Calculations on the (101) YMnSe3 surface [Pnma, no. 62] (Se-terminated, with Y beneath) with DFT (r2SCAN) yield an outward shift δz of outer Se atoms with respect to mid-slab of 0.24 angstrom.
With DFT (r2SCAN), we obtain for the (110) surface of Ag2NiO2 [C2/m] (ending in O over Ag) an outward shift δz of outer O atoms with respect to mid-slab of -0.05 angstrom.
With DFT (r2SCAN), we obtain for the (111) EuTl3 surface [Pm-3m, no. 221] (EuTl3-terminated, with EuTl3 beneath) an outward shift δz of outer Tl atoms with respect to mid-slab of 0.02 angstrom and an outward shift δz of outer Eu atoms with respect to mid-slab of 0.01 angstrom.
With DFT (r2SCAN), we obtain for the (101) Pt3Ga surface [I4/mcm, no. 140] (Pt-terminated, with PtGa beneath) an outward shift δz of outer Pt atoms with respect to mid-slab of -0.10 angstrom.
With r2SCAN+U, we obtain for the (01-12) Sr3CaMnO6 surface [R-3c, no. 167] (terminated by a half-occupied layer of SrCa, with O beneath) an outward shift δz of outer Sr atoms with respect to mid-slab of -0.22 angstrom and an outward shift δz of outer Ca atoms with respect to mid-slab of -0.03 angstrom.
Calculations on the (001) tavorite-type iron(III) sulfate fluoride surface [C2/c, no. 15] (terminated by a half-occupied layer of Fe, with O beneath) with r2SCAN+U yield an outward shift δz of outer Fe atoms with respect to mid-slab of -1.68 angstrom.
With DFT (r2SCAN), we obtain for the (20-1) Ba2Ca(BO3)2 surface [C2/m, no. 12] (BO-terminated, with Ba beneath) an outward shift δz of outer B atoms with respect to mid-slab of -0.36 angstrom and an outward shift δz of outer O atoms with respect to mid-slab of -0.25 angstrom.
With DFT (r2SCAN), we obtain for the (103) ThGeSe surface [I4/mmm, no. 139] (terminated by a half-occupied layer of Ge, with Se beneath) an outward shift δz of outer Ge atoms with respect to mid-slab of -0.47 angstrom.
Calculations on the (101) EuPd2Sb2 surface [P4/nmm, no. 129] (terminated by a half-occupied layer of Eu, with PdSb beneath) with DFT (r2SCAN) yield an outward shift δz of outer Eu atoms with respect to mid-slab of -0.47 angstrom.
Calculations on the (10-11) YPd2Ga3 surface [P6/mmm, no. 191] (terminated by a half-occupied layer of Ga, with Pd beneath) with DFT (r2SCAN) yield an outward shift δz of outer Ga atoms with respect to mid-slab of -0.06 angstrom.
With r2SCAN+rVV10, we obtain for the (001) surface of BaSrTiSe4 [P21/m] (ending in Ba over Se) an outward shift δz of outer Ba atoms with respect to mid-slab of -0.31 angstrom.
Calculations on the (010) Cu2C5NH4SCl surface [Pc, no. 7] (Cl-terminated, with Cu and Cu beneath) with DFT (r2SCAN) yield an outward shift δz of outer Cl atoms with respect to mid-slab of 0.28 angstrom.
Calculations on the (11-21) YbMg2Bi2 surface [P-3m1, no. 164] (Mg-terminated, with Bi beneath) with r2SCAN+rVV10 yield an outward shift δz of outer Mg atoms with respect to mid-slab of -0.93 angstrom.
With DFT (r2SCAN), we obtain for the (010) surface of LaSi5 [C2/m] (ending in LaSi5 over LaSi5) an outward shift δz of outer La atoms with respect to mid-slab of -0.16 angstrom.
Calculations on the (100) C4H14F2N2O10P2U2 surface [P-1, no. 2] (O-terminated, with a half-occupied layer of F and H beneath) with r2SCAN+rVV10 yield an outward shift δz of outer O atoms with respect to mid-slab of -0.13 angstrom.
Calculations on the (10-10) hexagonal antiperovskite LiBa3N surface (Li-terminated, with Ba beneath) with r2SCAN+rVV10 yield an outward shift δz of outer Li atoms with respect to mid-slab of -0.17 angstrom.
With DFT (r2SCAN), we obtain for the (10-1) Y4Mg3Ru2 surface [P2/m, no. 10] (terminated by a half-occupied layer of Mg, with YMg beneath) an outward shift δz of outer Mg atoms with respect to mid-slab of -0.07 angstrom.
With DFT (r2SCAN), we obtain for the (001) Y2Rh2In surface [Immm, no. 71] (Y-terminated, with Rh2In beneath) an outward shift δz of outer Y atoms with respect to mid-slab of -0.26 angstrom.
With DFT (r2SCAN), we obtain for the (40-1) NiCr2Se4 surface [C2/m, no. 12] (Se-terminated, with Cr, Se and Ni beneath) an outward shift δz of outer Se atoms with respect to mid-slab of -0.09 angstrom.
Calculations on the (100) Ruddlesden–Popper Sr4Ru3O10 surface [Cmce, no. 64] (O-terminated, with Sr beneath) with DFT (r2SCAN) yield an outward shift δz of outer O atoms with respect to mid-slab of -0.01 angstrom.
Calculations on the (110) surface of LaPt [Cmcm] (ending in La over Pt) with DFT (r2SCAN) yield an outward shift δz of outer La atoms with respect to mid-slab of -0.17 angstrom.
With DFT (r2SCAN), we obtain for the (10-10) surface of Ba(BF4)3 [P63/m] (ending in half a plane of F over half a plane of F and B) (remark: The work function lies outside the usual range, so it may be wrong) an outward shift δz of outer F atoms with respect to mid-slab of -0.04 angstrom.
Calculations on the (010) ZnMnSi2O6 surface [C2/c, no. 15] (terminated by Zn (out of ZnO2), with 2 O (out of ZnO2) and Mn beneath) with r2SCAN+U yield an outward shift δz of outer Zn atoms with respect to mid-slab of -0.41 angstrom.
With DFT (r2SCAN), we obtain for the (110) delta-NiIn surface (NiIn-terminated, with NiIn beneath) an outward shift δz of outer Ni atoms with respect to mid-slab of -0.15 angstrom and an outward shift δz of outer In atoms with respect to mid-slab of 0.17 angstrom.